| Formula | Symmetry | Case | Theory | Computed lowest direct bandgap [eV] | observed |
|---|---|---|---|---|---|
| B1 LiCl | - | - | GW (G0W0@PBE) | 8.973 | band gap = 9.4 eV (NaCl structure) |
| BaAlSiH | P3m1 | biaxially strained by +2% in the (10-10) plane | r²SCAN+D3(BJ) | 1.312 | - |